Simulation summary

Task: estimate the r2SCAN+U result for Zn3FeO4 [Cm].
Answer: ΔHf -1.62 eV atom⁻¹